Calculations on β-HgS [#216] with r²SCAN+rVV10 yield a 5d-projected local density of states at the Fermi level per eV per mercury atom of 0.001 and a 3p-projected local density of states at the Fermi level per eV per sulfur atom of 0.006. Calculations on a randomly substituted solid solution of SrAl₃In [#139] with DFT-r2SCAN yield a cell volume per atom of 23.8 Å^3/atom. Calculations on Li2MgSnSe4 [P2/m] with r²SCAN+SOC (remark: doubtful: it includes the strain energy of another functional's geometry) yield a ΔHf of -1.05 eV/atom. With r²SCAN + SOC, we obtain for holes in SmSF [P4/nmm] a (S²σ/τ)_max at T = 300 K subject to abs(S) ≥ 100 μV/K of 7.5 ×10¹⁰ W/(m K² s).